r²SCAN gives intermetallic IrCuZn2 (space group P4/mmm, tetragonal) a width of the hyperbolic frequency range of 0.00 eV and a mean imaginary dielectric constant ε₂ due to interband transitions at wavelengths of 800 to 2500 nm of 33. r²SCAN gives intermetallic In5Pb3 (space group P4/mmm, tetragonal) a width of the hyperbolic frequency range of 0.00 eV and a mean imaginary dielectric constant ε₂ due to interband transitions at wavelengths of 800 to 2500 nm of 55. r²SCAN gives the barium palladium zinc germanide Ba2Pd3ZnGe4 (space group P-4m2, tetragonal) a width of the hyperbolic frequency range of 0.00 eV and a mean imaginary dielectric constant ε₂ due to interband transitions at wavelengths of 800 to 2500 nm of 32. r²SCAN predicts that titanium diphosphide (space group I4/mcm, tetragonal) has a width of the hyperbolic frequency range of 0.02 eV and a mean imaginary dielectric constant ε₂ due to interband transitions at wavelengths of 800 to 2500 nm of 13. r²SCAN gives Sc2MgAu2Zn2Al (space group P-4m2, tetragonal) a width of the hyperbolic frequency range of 0.00 eV and a mean imaginary dielectric constant ε₂ due to interband transitions at wavelengths of 800 to 2500 nm of 33. r²SCAN gives intermetallic CaLa2MgNi (space group P4/mmm, tetragonal) a width of the hyperbolic frequency range of 0.00 eV and a mean imaginary dielectric constant ε₂ due to interband transitions at wavelengths of 800 to 2500 nm of 31. r2SCAN+rVV10 gives Ba5Te4I (space group Immm, orthorhombic) a width of the hyperbolic frequency range of 0.00 eV and a mean imaginary dielectric constant ε₂ due to interband transitions at wavelengths of 800 to 2500 nm of 0.18. r²SCAN gives intermetallic YPt2Ag (space group P4/mmm, tetragonal) a width of the hyperbolic frequency range of 0.00 eV and a mean imaginary dielectric constant ε₂ due to interband transitions at wavelengths of 800 to 2500 nm of 25. r²SCAN predicts that intermetallic Sc2HfAu3 (space group Cmmm, orthorhombic) has a width of the hyperbolic frequency range of 0.00 eV and a mean imaginary dielectric constant ε₂ due to interband transitions at wavelengths of 800 to 2500 nm of 23. r²SCAN predicts that LaCuZn (space group Pmma) has a width of the hyperbolic frequency range of 0.00 eV and a mean imaginary dielectric constant ε₂ due to interband transitions at wavelengths of 800 to 2500 nm of 50. r²SCAN gives intermetallic Ni4Cu (space group I4/m, tetragonal) a width of the hyperbolic frequency range of 0.00 eV and a mean imaginary dielectric constant ε₂ due to interband transitions at wavelengths of 800 to 2500 nm of 53. r²SCAN predicts that the nickel tin silicide Ni9SnSi2 (space group P4/mmm, tetragonal) has a width of the hyperbolic frequency range of 0.00 eV and a mean imaginary dielectric constant ε₂ due to interband transitions at wavelengths of 800 to 2500 nm of 61.